DFT results

formula; space group; theory; result
HfZrPd₃Ag; Imm2; r²SCAN+SOC; cell volume (24 atoms) 416.7 Å³
CsCl-type MgAu; -; revPBE+D3(BJ); "unit-cell volume 33.57 Å³; number of atoms in the cell 2"
delafossite ScAgO₂; -; r2SCAN; "volume of the unit cell (hexagonal axes) 165.4 Å³; number of formula units Z 3"
CuRh₂Te₄; Fd3̄m; PBEsol; "conventional cell volume (56 atoms) 1303 Å³; volume per atom 23.27 Å³"